Computed values

At the PBE level, Al2AsP [P3m1] (+1.2% (0001) biaxial strain) shows an energy relative to the unstrained structure of 3.305 meV atom⁻¹ and an average in-plane stress (tensile positive) of 1.957 GPa.
According to SevenNet-l3i5 (machine-learned potential), MgSe2Zn [R-3m] (-1% (0001) biaxial strain) has an energy relative to the unstrained structure of 1.711 meV atom⁻¹ and an average in-plane stress (tensile positive) of -1.377 GPa.
According to PBEsol, rutile stannic oxide (uniaxially strained by +1% along [001]) has an energy relative to the unstrained structure of 1.073 meV atom⁻¹ and a σ_uniaxial (tensile > 0) of 2.894 GPa.
According to PET-OMat-S (machine-learned potential), C15 Mo2Zr [Fd-3m] ((001) biaxial strain, ε∥ = +2.4%, ε⊥ = 0) has an energy relative to the unstrained structure of 25.20 meV atom⁻¹ and an average in-plane stress (tensile positive) of 8.775 GPa.
According to r2SCAN, Li3Sb [Fm-3m] (-1.5% uniaxial strain along [111]) has an energy relative to the unstrained structure of 1.616 meV atom⁻¹ and a σ_uniaxial (tensile > 0) of -1.750 GPa.
At the MEAM (force field) level, aluminium nitride (-1.6% (10-10) biaxial strain) shows an energy relative to the unstrained structure of 4.709 meV atom⁻¹ and an average in-plane stress (tensile positive) of -4.287 GPa.
At the PET-OMAD-S (machine-learned potential) level, CdSe2Zn [P-4m2] (uniaxially strained by -3% along [001]) shows an energy relative to the unstrained structure of 2.446 meV atom⁻¹ and a σ_uniaxial (tensile > 0) of -0.982 GPa.
At the rSCAN level, gallium(III) arsenide (uniaxially strained by -2.4% along [110]) shows an energy relative to the unstrained structure of 5.343 meV atom⁻¹ and a σ_uniaxial (tensile > 0) of -3.127 GPa.
According to PET-MAD-S 1.6 (machine-learned potential), wurtzite GaN [P63mc] (-2.25% biaxial strain in the (0001) plane, other dimensions held) has an energy relative to the unstrained structure of 17.91 meV atom⁻¹ and an average in-plane stress (tensile positive) of -11.77 GPa.
At the PET-MAD-S 1.6 (machine-learned potential) level, aluminium (uniaxially strained by +0.5% along [110]) shows an energy relative to the unstrained structure of 0.073 meV atom⁻¹ and a σ_uniaxial (tensile > 0) of 0.365 GPa.
According to PBE, rock salt lead(II) telluride ((001) biaxial strain, ε∥ = +1.5%, ε⊥ = 0) has an energy relative to the unstrained structure of 5.074 meV atom⁻¹ and an average in-plane stress (tensile positive) of 1.511 GPa.
According to LAK, AlAsBN [R3m] (+0.8% (10-10) biaxial strain) has an energy relative to the unstrained structure of 1.763 meV atom⁻¹ and an average in-plane stress (tensile positive) of 2.989 GPa.
According to PBE, CdHg2ZnS4 [Cm] (+1.5% shear strain between [010] and [100]) has an energy relative to the unstrained structure of 0.233 meV atom⁻¹ and a stress in shear of 0.211 GPa.
At the PBEsol level, rhombohedral elemental antimony [R-3m] (-0.75% (10-10) biaxial strain) shows an energy relative to the unstrained structure of 0.732 meV atom⁻¹ and an average in-plane stress (tensile positive) of -0.495 GPa.
At the Stillinger-Weber (force field) level, Cd2Zn2S3Se [P3m1] (+3% biaxial strain in the (0001) plane, other dimensions held) shows an energy relative to the unstrained structure of 21.45 meV atom⁻¹ and an average in-plane stress (tensile positive) of 4.741 GPa.
At the PET-OMat-S (machine-learned potential) level, CdZnS2 [P-4m2] (+1% uniaxial strain along [110]) shows an energy relative to the unstrained structure of 0.336 meV atom⁻¹ and a σ_uniaxial (tensile > 0) of 0.450 GPa.